{"compound": "monoclinic ZrO2", "space_group": "P21/c", "system": "Hf on Zr's site next to Si on Zr's site", "method": "r2SCAN", "(+/0) thermodynamic transition level above the valence band edge [eV]": 0.14, "acceptor ionization energy (0/-) [eV]": 3.94}
{"compound": "Ge", "system": "As–vacancy pair (As_Ge–Vac_Ge)", "method": "r2SCAN", "acceptor ionization energy (0/-) [eV]": 0.06, "(-/2-) thermodynamic transition level above the valence band edge [eV]": 0.26}
{"compound": "Al2Se3", "space_group": "Cc", "system": "F on Se's site, site 4a at 0.14 0.42 0.36", "method": "HSE06", "(+/-) thermodynamic transition level above the valence band edge [eV]": 2.09, "(+/-) thermodynamic transition level below the conduction band edge [eV]": 0.88}
{"compound": "LiTlNd2Mo4O16", "space_group": "#15", "system": "Nd antisite on the Li site", "method": "r²SCAN with HSE06 band edges", "remark": "further charges may be stable; 4f levels left out", "(2+/+) thermodynamic transition level above the valence band edge [eV]": 3.01, "(2+/+) thermodynamic transition level below the conduction band edge [eV]": 0.80, "(+/0) thermodynamic transition level above the valence band edge [eV]": 3.53, "donor ionization energy (+/0) [eV]": 0.28}
{"compound": "orthorhombic MgSiO3 perovskite", "system": "Si self-interstitial", "method": "r²SCAN with HSE06 band edges", "remark": "further charges may be stable", "(4+/2+) thermodynamic transition level above the valence band edge [eV]": 3.25, "(4+/2+) thermodynamic transition level below the conduction band edge [eV]": 4.68, "(2+/0) thermodynamic transition level above the valence band edge [eV]": 6.16, "(2+/0) thermodynamic transition level below the conduction band edge [eV]": 1.77}
{"compound": "ordered Ga0.5Al1.5O3", "space_group": "#2", "system": "N on the O site, Wyckoff 2i, at 0.26 0.51 0.0 in direct coordinates", "method": "r²SCAN with HSE06 band edges", "(+/0) thermodynamic transition level above the valence band edge [eV]": 1.20, "donor ionization energy (+/0) [eV]": 4.56, "acceptor ionization energy (0/-) [eV]": 3.31, "(0/-) thermodynamic transition level below the conduction band edge [eV]": 2.46}
{"compound": "Al4C2SeS", "space_group": "I-4", "system": "C on S's site", "method": "HSE06", "acceptor ionization energy (0/-) [eV]": 0.29, "(0/-) thermodynamic transition level below the conduction band edge [eV]": 2.00, "(-/2-) thermodynamic transition level above the valence band edge [eV]": 1.41, "(-/2-) thermodynamic transition level below the conduction band edge [eV]": 0.88}
{"compound": "Sr2V2O7", "space_group": "#12", "system": "vanadium vacancy defect", "method": "r²SCAN with HSE06 band edges", "(3-/5-) thermodynamic transition level above the valence band edge [eV]": 4.41, "(3-/5-) thermodynamic transition level below the conduction band edge [eV]": 0.49}